Simulation summary

compound & symmetry & functional & result \\
\hline
orthorhombic BaNiO2 & Cmcm & GGA-PBEsol & conventional cell volume 244.2 Å³; number of formula units Z 4; volume per atom 15.26 Å³ \\
chalcopyrite silver aluminum sulfide & I-42d & rev-vdW-DF2 & conventional cell volume (Z = 4) 339.8 Å³ \\